S on O's site next to interstitial H in monoclinic HfO2 [P21/c] was studied in DFT (r2SCAN) (remark: a level of S_O–H_i may be missing), where its association energy ((S_O-H_i)••• from S_O•• + H_i•, energy released on pairing) equals -0.02 eV, its association energy ((S_O-H_i)• from S_O× + H_i•, energy released on pairing) equals 0.35 eV and its association energy ((S_O-H_i)′ from S_O× + H_i′, energy released on pairing) equals 0.34 eV.
Within DFT (r2SCAN), CaCoIrGe2 [I-4m2] is found to have a magnetization M of 0.00 μ_B/atom.
NaMg2Cd2P3 [R-3m, no. 166] was studied in hybrid DFT (HSE06), where its calculated density equals 3.636 g cm⁻³, its average nearest-neighbor distance equals 2.624 angstrom, its a-axis lattice constant equals 4.305 angstrom, its unit-cell edge length c equals 33.25 angstrom and its average distance from the Na site to its 12 nearest neighbors equals 3.280 angstrom.
Zr2Ti3In3 [Immm] was studied in DFT (r2SCAN), where its magnetization M equals 0.00 μ_B/atom.
Ba2SrRu3O9 [R-3m, no. 166] (pressurized to 3 GPa) was studied in DFT (r2SCAN), where its a-axis lattice constant equals 5.648 angstrom, its unit-cell edge length c equals 21.39 angstrom, its calculated density equals 6.824 g cm⁻³, its average nearest-neighbor distance equals 2.144 angstrom, its d_min(Sr–first shell) equals 2.824 angstrom and its maximum first-shell Sr–neighbour separation r_max equals 2.856 angstrom.
Within vdW-DF2, tin replacing indium (SnIn) in InGeTe [R-3m, no. 166] (1 in every 8 substituted) is found to have a theoretical E_LUMO − E_HOMO of 0.000 eV.
Within DFT (r2SCAN), the 121Sb Mössbauer spectrum of YSb5O12 [R-3m] is found to have a mean IS (vs. InSb) of 3.39 mm/s.
GdMnRuSi2 [I-4m2, no. 119] was studied in DFT-PBEsol, where its electronic density of states near the Fermi level (within about 0.2 eV) equals 0.405 states/eV per atom, its near-E_F spin polarization equals -5.67 % and its largest atomic spin magnetic moment equals 6.812 μB.
Ce2ONSe [P3m1] was studied in DFT (r2SCAN), where its D(E_F) equals 0.99 per eV per atom.
Within r²SCAN+U, Sr2AlMoO6 [I4/mmm] is found to have a cell volume per atom of 11.6 A^3/atom.
Mg2GeSe4 [I-42m] was studied in r²SCAN+rVV10, where its size of the Ge NMR quadrupolar coupling C_Q equals 8.10 MHz, its highest-frequency Ge NQR line equals 1.35 MHz, its EFG V_zz (Se) equals 32.4 ×10²¹ V/m² and its η of the EFG at Se equals 0.26.
Within DFT (r2SCAN), Ga3Ge [Fm-3m, no. 225] is found to have a surface energy γ of the lowest-energy face in its most stable termination of 0.31 J/m2 and a WF of the most easily formed facet in its most stable termination of 4.21 eV.